Calculated properties

hexagonal MoS2(0001) covered by hexagonal WS2(0001) by r²SCAN+rVV10 => interfacial work of separation 0.368 J m-2, shortest film–substrate distance 3.56 angstrom, interface dipole (ID) -0.0374 eV